DFT results

rutile O2Sn, -1% uniaxial strain along [001] by PET-MAD-S 1.6 (machine-learned potential) => lowest optical-branch frequency at the BZ center (negative for an imaginary mode) 104.2 cm-1, average κL at 300 K 44.30 W/m-K, 300 K lattice thermal conductivity (LTC) transverse to the c axis 36.53 W/m-K, lattice thermal conductivity κL along c at 300 K 59.82 W/m-K, direction-averaged lattice contribution to the thermal conductivity at 300 K with every element isotopically pure 47.06 W/m-K; vs measured: unstrained O2Sn (P42/mnm): thermal conductivity 0.302 W/(cm K) (ceramic, 310.5 K, 98 wt% O2Sn, bulk density 6.56 g/cm3); unstrained O2Sn (rutile, P42/mnm): thermal conductivity 55 W/(m K) (in the basal plane); unstrained O2Sn (tetragonal, P42/mnm): thermal conductivity 51.4 W/(m K) (single crystal, along c, 298 K, laser flash)